Simulation summary

## monoclinic Gd2Si2O7 [C2/m, no. 12], (100) biaxial strain, ε = +0.75%
GGA-PBEsol results
longest O–neighbour distance in the first coordination sphere: 1.644 angstrom
strain along the (100) plane normal: -0.655 %

## α-O, at 3 GPa
HSE06+D3 results
longest O–neighbour distance in the first coordination sphere: 1.208 angstrom
volume change: -24.97 %